We ran DFT-r2SCAN on LuPdGe in Imm2 and found that its calculated band gap is 0.00 eV.

When As replacing Si next to As replacing Si (AsSi–AsSi) in 4H-SiC is calculated with DFT-HSE06 (remark: a level of As_Si–As_Si(0) may be missing; shallow levels aren't counted), the lowest stable charge is 0 e.

We ran GW (G0W0 from HSE06) on tetragonal RbMgAgTe2 in I-4m2, tetragonal (+1% uniaxial strain along [001]) and found that its calculated band gap is 2.80 eV.

We ran MS2 on RuIr3 in Pm-3m (on the lattice of FeIr3) (remark: doubtful) and found that its mean Fermi velocity is 7.046 10⁵ m/s.

When rhombohedral Mg2NiZn3 in R-3m, rhombohedral is calculated with DFT-r2SCAN, the shear modulus is 62.1 GPa, the Young's modulus is 152 GPa, the Poisson ratio is 0.23, the density is 5.62 g/cm³, the hydrostatic bulk modulus is 93.1 GPa and the universal anisotropy index is 0.16.

When Sr2Pd6As in C2/m is calculated with DFT-r2SCAN, the nearest neighbours (Pd–As) is 2.49 Å and the nearest neighbours (Sr–Pd) is 3.00 Å.

We ran r2SCAN+rVV10 with HSE06 band edges on F replacing S (FS) in rhombohedral CsPrS2 in R-3m, rhombohedral (in the growth that favours it most) (remark: further charges may be stable) and found that its formation energy with Fermi level in mid gap is -0.53 eV.

When monoclinic NdP5O14 in P21/c, monoclinic is calculated with DFT-r2SCAN (remark: 4f levels left out), the gap slope with pressure is 58.9 meV/GPa, the calculated gap slope with log volume is -3.22 eV, the calculated least direct gap slope with log volume is -3.22 eV and the hydrostatic bulk modulus is 54.7 GPa.

We ran DFT-HSE06 on a (1 0 0) slab of cubic ZnIn2S4 in Fd-3m, cubic (a half layer of Zn termination above In2S4, from the bulk band edges) and found that its surface ionization energy is 6.75 eV.

We ran DFT-HSE06 on Ba2SrAl2P4 in C2/m and found that its calculated least direct gap is 1.06 eV and its calculated band gap with spin-orbit coupling is 0.95 eV.

We ran MACE-MPA-0 (machine-learned potential) on orthorhombic Al2In2N2PAs in Pmm2, orthorhombic (+2% biaxial strain in the (100) plane, other dimensions held) (remark: doubtful: it relaxed to a cell whose proportions differ from the given one's by over 8%) and found that its lowest optical phonon at the zone centre (negative if imaginary) is 62.32 cm⁻¹.

We ran DFT-r2SCAN on tetragonal Cs3AuBr2 in I4/mmm, tetragonal (remark: without LO-TO splitting) and found that its highest zone-center phonon frequency is 76 cm-1.

When orthorhombic Y3Cu4Ga4 in Immm, orthorhombic is calculated with DFT-r2SCAN, the unscreened plasma energy of free electrons is 3.84 eV, the least unscreened plasma energy over polarisations is 3.72 eV, the lowest plasmon is 14.05 eV, the plasmonic quality −ε1/ε2 at 633 nm is 0.26, the sunlight absorbed by an opaque piece is 42 % and the daylight through a 10 nm film is 35 %.

We ran DD-RSH-CAM with spin-orbit coupling on Ruddlesden–Popper Li2SrNb2O7 in Cmcm, orthorhombic and found that its calculated band gap is 4.26 eV.

We ran r2SCAN with HSE06 band edges on a missing B atom (VB) in rhombohedral Ba2MgB6O12 in R-3, rhombohedral and found that its transition level above valence band (-2/-3) is 4.94 eV and its transition level below conduction band (-2/-3) is 2.26 eV.

When orthorhombic Pd3Pt3Ga2 in Pmmm, orthorhombic is calculated with DFT-r2SCAN, the colour CIELAB (L*) is 84, the colour CIELAB (a*) is -1, the colour CIELAB (b*) is 2 and the colour CIELAB (C*) is 2.